{"compound": "Mn₄TiS₈", "space_group": "R3̄m", "method": "r²SCAN", "enthalpy of formation [eV/atom]": -0.98}
{"compound": "Ga₀.₅₁₁In₀.₄₈₉As", "space_group": "F4̄3m", "system": "randomly mixed alloy", "method": "r2SCAN+rVV10", "enthalpy of formation [eV/atom]": -0.38}